Calculated properties

| Compound | Symmetry | Case | Functional | Remark | Result |
|---|---|---|---|---|---|
| A15 HgTi$_3$ | - | - | r²SCAN, for the best-conducting or the mean polarisation | - | energy of the lowest plasmon for the best-conducting or the mean polarisation 6.57 eV |
| BiIn$_5$Pt$_3$ | P3m1 | - | r²SCAN+rVV10, for the best-conducting or the mean polarisation | - | energy of the lowest plasmon for the best-conducting or the mean polarisation 13.17 eV |
| YGeTe$_4$ | Cmcm | - | r²SCAN+D4, for the best-conducting or the mean polarisation | - | energy of the lowest plasmon for the best-conducting or the mean polarisation 15.82 eV |
| Zr$_3$RbC$_2$O$_2$ | P6$_3$/mmc | wavelength: 633, thickness: 10 | r²SCAN, for the best-conducting or the mean polarisation | - | energy of the lowest plasmon for the best-conducting or the mean polarisation 1.36 eV; photon energy at which transitions between bands give an ε2 of 1 for the best-conducting or the mean polarisation 1.44 eV |
| GaSi$_2$N$_2$ | P$\bar{3}$m1 | - | r²SCAN+rVV10, for the best-conducting or the mean polarisation | - | energy of the lowest plasmon for the best-conducting or the mean polarisation 3.17 eV |
| carrollite (copper cobalt sulfide) | - | - | r²SCAN, for the best-conducting or the mean polarisation | above a zero of ε1 at 0.93 eV that is too damped to count | energy of the lowest plasmon for the best-conducting or the mean polarisation 4.94 eV |
| Pd$_2$LuSi$_2$ | I4/mmm | - | r²SCAN, for the best-conducting or the mean polarisation | - | energy of the lowest plasmon for the best-conducting or the mean polarisation 16.61 eV |
| SrLiPo$_3$ | Cmcm | - | r²SCAN+rVV10, for the best-conducting or the mean polarisation | - | energy of the lowest plasmon for the best-conducting or the mean polarisation 2.71 eV |
| InCa$_3$ | Fm$\bar{3}$m | - | r²SCAN, for the best-conducting or the mean polarisation | - | energy of the lowest plasmon for the best-conducting or the mean polarisation 9.73 eV |
| SnPd$_2$Po | P$\bar{6}$m2 | wavelength: 633, thickness: 10 | PBE, for the best-conducting or the mean polarisation | - | energy of the lowest plasmon for the best-conducting or the mean polarisation 13.07 eV |
| CaNiIn2 | Cmcm | - | r²SCAN, for the best-conducting or the mean polarisation | - | energy of the lowest plasmon for the best-conducting or the mean polarisation 12.01 eV |
| ordered Sr$_{0.5}$Ca$_{3.5}$Pd | P4mm | - | r²SCAN, for the best-conducting or the mean polarisation | - | energy of the lowest plasmon for the best-conducting or the mean polarisation 7.44 eV |
| Ca2Pt2Cd | Immm | - | r²SCAN+rVV10, for the best-conducting or the mean polarisation | above a zero of ε1 at 7.35 eV that is too damped to count | energy of the lowest plasmon for the best-conducting or the mean polarisation 10.36 eV |
| BaLiPo$_3$ | Cmcm | - | r²SCAN+rVV10, for the best-conducting or the mean polarisation | - | energy of the lowest plasmon for the best-conducting or the mean polarisation 2.69 eV |
| Rb$_2$Cs | P6$_3$/mmc | wavelength: 633, thickness: 10 | r²SCAN, for the best-conducting or the mean polarisation | - | energy of the lowest plasmon for the best-conducting or the mean polarisation 3.21 eV |
| Sr2Pt2In | C2/c | - | r²SCAN, for the best-conducting or the mean polarisation | - | energy of the lowest plasmon for the best-conducting or the mean polarisation 10.44 eV |
| SrZnBi2 | I4/mmm | - | r²SCAN+rVV10, for the best-conducting or the mean polarisation | above a zero of ε1 at 1.58 eV that is too damped to count | energy of the lowest plasmon for the best-conducting or the mean polarisation 12.62 eV |
| Ca2YN2 | P-3m1 | wavelength: 633, thickness: 10 | r²SCAN, for the best-conducting or the mean polarisation | - | energy of the lowest plasmon for the best-conducting or the mean polarisation 1.16 eV; photon energy at which transitions between bands give an ε2 of 1 for the best-conducting or the mean polarisation 1.90 eV |
| Ca2Mg17 | R-3m | wavelength: 350, thickness: 10 | PBEsol, for the best-conducting or the mean polarisation | - | energy of the lowest plasmon for the best-conducting or the mean polarisation 10.21 eV |
| ThGeS | I4/mmm | wavelength: 633, thickness: 10 | r²SCAN+rVV10, for the best-conducting or the mean polarisation | - | energy of the lowest plasmon for the best-conducting or the mean polarisation 17.55 eV |
| PdGaAl | F-43m | - | r²SCAN, for the best-conducting or the mean polarisation | above a zero of ε1 at 2.80 eV that is too damped to count | energy of the lowest plasmon for the best-conducting or the mean polarisation 16.11 eV |
| ReHf | Pm$\bar{3}$m | - | r²SCAN, for the best-conducting or the mean polarisation | - | energy of the lowest plasmon for the best-conducting or the mean polarisation 15.65 eV |
| NbMo2Al | P42/mmc | wavelength: 633, thickness: 10 | PBEsol, for the best-conducting or the mean polarisation | - | energy of the lowest plasmon for the best-conducting or the mean polarisation 20.47 eV |
| BaIr2P2 | I4/mmm | wavelength: 633, thickness: 10 | PBEsol, for the best-conducting or the mean polarisation | - | energy of the lowest plasmon for the best-conducting or the mean polarisation 16.35 eV |